1. Ba2CaPd3O6 (space group Fmmm): r²SCAN with spin–orbit coupling undoped Seebeck coefficient at 900 K -173 μV K⁻¹
2. Ca2Ni3RuSi4 (space group P-4m2): DFT-r2SCAN plasma energy 4.23 eV, vF,rms 4.96 ×10⁵ m/s, ρλ 14.7 ×10⁻¹⁶ Ω m², lowest Drude plasma frequency 3.43 eV, ωp,max 4.57 eV, ρλ along the most favorable axis 12.4 ×10⁻¹⁶ Ω m²
3. CaMnTi2O6 (space group P42mc): r²SCAN+U Ti–O nearest-neighbor distance 1.87 Å, Mn–O nearest-neighbor distance 2.09 Å, Ca–O nearest-neighbor distance 2.33 Å
4. CsSiTe3 (space group Cc): r²SCAN+rVV10 mean atoms-in-molecules (AIM) charge on Cs 0.78 e, mean atoms-in-molecules (AIM) charge on Si 0.88 e, mean atoms-in-molecules (AIM) charge on Te -0.56 e
5. BeMgSn2As4 (space group I-42m): rVV10 elastic modulus C44 37.62 GPa, polycrystalline Poisson's ratio ν (Hill average) 0.274, longitudinal sound velocity vl (polycrystalline) 4.446 km s⁻¹, polycrystalline transverse sound velocity 2.481 km s⁻¹, elastic-constant Debye temperature TD 277.8 K
6. Bi5SbSe3Te6 (space group Cm): PET-OMAD-S+D3(BJ) (machine-learned potential) (remark: without LO-TO splitting) highest optical phonon frequency at Γ 158 1/cm
7. BaPdHgGa (space group R3m): DFT-r2SCAN cell volume per atom 26 Å3/atom
8. Ba3Y3ScSe8 (space group R-3m): r²SCAN+rVV10 reflectance at a wavelength of 450 nm 18 %, reflectance at a wavelength of 550 nm 13 %, reflectance at a wavelength of 633 nm 11 %, reflectance at a wavelength of 650 nm 10 %
9. La2VZnN (space group P4/mmm): DFT-r2SCAN g(EF) 0.51 per eV per atom
10. SrScIrO6 (space group P312), at 600 K: DFT-r2SCAN (remark: metallic, and in good metals electrons carry most of the heat; the lattice part leaves out scattering by electrons, so may be too high) phonon thermal conductivity in the a direction inside one 100 nm grain 1.6 W m-1 K-1, intragranular κ_lat along the b axis (grain size 100 nm) 1.6 W m-1 K-1, c-axis κph within one 100 nm crystallite 1.1 W m-1 K-1
11. La2ZrPt3Ge4 (space group P-4m2): DFT-r2SCAN ρλ figure of merit along the worst transport axis 119 ×10⁻¹⁶ Ω m²
12. Cu2MnO4 (space group Fddd): r²SCAN+U cell volume per atom 11 Å3/atom
13. Zr2Se3S3 (space group Pm), at 300 K: r²SCAN+rVV10 median phonon MFP for thermal transport 64 nm, median group velocity vg of the heat carriers 2.4 km s⁻¹, median heat-carrier lifetime 21 ps
14. CaLaCoNbO6 (space group Pc): r²SCAN+U magnitude of CQ(La) 54.4 MHz, maximum lanthanum nuclear quadrupole resonance (NQR) frequency 11.6 MHz, electric field gradient Vzz at Co 10.1 ×10²¹ V/m², Co quadrupolar asymmetry parameter ηQ 0.39, magnitude of CQ(Co) 102 MHz, maximum cobalt nuclear quadrupole resonance (NQR) frequency 21.6 MHz
15. CaAuGaO4 (space group P21/c): DFT-r2SCAN cell volume per atom 12 Å3/atom
16. KCu2TiCl8 (space group P-1): r²SCAN+U+rVV10 magnetic moment 0.0 μB/atom